{"formula": "B8 MgTe", "case": "-1% uniaxial strain along [1-100]", "xc": "HSE06+BSE", "index of refraction n at a wavelength of 589 nm accounting for electron-hole attraction": 3.386}
{"formula": "K2PdH6", "sg": "Fm-3m, No. 225", "xc": "HSE06+BSE", "index of refraction n at a wavelength of 589 nm accounting for electron-hole attraction": 2.021}
{"formula": "SrPbSb2O4Cl2", "sg": "Amm2, No. 38", "xc": "G0W0+BSE", "index of refraction n at a wavelength of 589 nm accounting for electron-hole attraction": 2.324}
{"formula": "MgZn2S3", "sg": "Pmn21", "xc": "HSE06+BSE", "index of refraction n at a wavelength of 589 nm accounting for electron-hole attraction": 2.432}